Simulation summary

an optimally tuned hybrid with spin-orbit coupling predicts that monoclinic ordered CuGaTe$_{1.5}$S$_{0.5}$ (No. 5) has a calculated band gap of 1.49 eV. DFT (PBEsol) gives trigonal SrRuTeO$_6$ (No. 149) (uniaxial strain ε = -1.6% along [0001]) (remark: without LO-TO splitting) a maximum zone-center phonon frequency (no LO-TO splitting) of 663 cm^-1. r2SCAN meta-GGA predicts that orthorhombic CrB has a vib. free energy (50 K) of 86 meV per atom, a vib. free energy (100 K) of 86 meV per atom, a vib. free energy (200 K) of 82 meV per atom, a vib. free energy (298 K) of 72 meV per atom, a vib. free energy (600 K) of 10 meV per atom and a vib. free energy (1000 K) of -126 meV per atom. r2SCAN and HSE06 gives tetragonal Ba$_2$CuGe$_2$O$_7$ (No. 113) a highest thickness-shear piezoelectric coupling K² of 2.7 %, a maximum e$_{31}$,f of a clamped film of 0.31 C/m² and a maximum energy harvesting figure of merit of 1.1 GPa. r2SCAN+rVV10 with HSE06 band edges gives Pnnm FeAs2(101) on I4/mmm Sr3Ti2O7(001) a hole barrier from FeAs$_2$ into Sr$_3$Ti$_2$O$_7$ of 2.58 eV and an electron barrier from Sr$_3$Ti$_2$O$_7$ into FeAs$_2$ of 0.450 eV. r2SCAN with HSE06 band edges predicts that Zn vacancy in Zn2Te3O8 (C2/c) (remark: further charges may be stable) has a no. of unpaired electrons for defect charge +2 of 0.00, a no. of unpaired electrons for defect charge 0 of 0.00, a no. of unpaired electrons for defect charge -1 of 1 and a no. of unpaired electrons for defect charge -2 of 0.00. HSE06 hybrid DFT gives the silver-sulfur pair (Ag$_\text{Zn}$–S$_\text{O}$) in ZnO (remark: shallow levels aren't counted) a lowest stable charge state of -1 e. optPBE-vdW predicts that a neutral silicon monovacancy (V$_\text{Si}$) (next to 2 Si and 8 W) in monoclinic W$_9$NiSi$_6$ (No. 5) (32-atom host supercell) has a density of states N(E) averaged over approximately E$_F$ ± 0.4 eV of 0.494 states/eV per atom. r2SCAN+U predicts that InCrF6 (R-3) has an electric field gradient (EFG) V$_{zz}$ at indium nuclei of -1.17 ×10²¹ V/m², an asymmetry parameter of the electric field gradient at In of 0.00, an abs(C$_Q$) for In of 21.9 MHz, a maximum indium nuclear quadrupole resonance (NQR) frequency of 3.64 MHz, an electric field gradient (EFG) V$_{zz}$ at chromium nuclei of -0.28 ×10²¹ V/m² and an asymmetry parameter of the electric field gradient at Cr of 0.00. r2SCAN+rVV10 predicts that monoclinic Na$_3$Bi$_2$CrSe$_6$ (No. 12) has a magnetisation μ$_{0M}$ of 0.12 T. r2SCAN meta-GGA predicts that Ca2Mg3Au2In (Cm) has a shortest Mg–Au bond length of 2.76 Å, a shortest Au–In bond length of 2.90 Å and a shortest Ca–Au bond length of 3.02 Å. r2SCAN meta-GGA gives tetragonal SrMgGa$_3$ (No. 119) a wavelength of the reflectance dip of 410 nm and a reflectivity at the dip of 54 %. r2SCAN+U gives rhombohedral NiTi$_3$Sn$_2$(PO$_4$)$_6$ (No. 146) an electric field gradient (EFG) V$_{zz}$ at nickel nuclei of 0.59 ×10²¹ V/m², an asymmetry parameter of the electric field gradient at Ni of 0.00, an abs(C$_Q$) for Ni of 2.33 MHz and a maximum nickel nuclear quadrupole resonance (NQR) frequency of 1.16 MHz. r2SCAN+rVV10 predicts that tetragonal Pu$_2$SbTe (No. 123) has a formation enthalpy of -1.25 eV per atom. PET-OMAD-S (machine-learned potential) gives YIn2AlN4 (Pm) a modulus of rigidity (Hill average) of 47.79 GPa, a Hill Young's modulus E$_H$ of 128.4 GPa, a polycrystalline Poisson's ratio ν (Hill average) of 0.344, a longitudinal wave speed c$_L$ in a polycrystal of 5.925 km/s, a transverse elastic wave velocity in the polycrystal of 2.891 km/s and a Debye temperature derived from elastic moduli of 395.8 K. r2SCAN with HSE06 band edges predicts that chlorine at the oxygen position (Cl$_\text{O}$) in monoclinic Na$_2$Sb$_4$O$_7$ (No. 15) (8f site at (0.21, 0.32, 0.04), most favorable growth conditions for the defect) (remark: further charges may be stable) has a formation energy at the VBM for charge state +1 of -0.92 eV, a formation energy at the VBM for charge state 0 of 2.12 eV and a formation energy at the VBM for charge state -1 of 4.32 eV.